{"formula": "Ba2BiAlSe5", "sg": "Cmc21", "xc": "r2SCAN+rVV10", "field gradient Vzz (Bi) [×10²¹ V/m²]": -20.6, "field gradient's asymmetry (Bi)": 0.09, "quadrupole coupling size (Bi) [MHz]": 210, "highest NQR line (Bi) [MHz]": 35.0, "field gradient Vzz (Al) [×10²¹ V/m²]": -1.39, "field gradient's asymmetry (Al)": 0.41}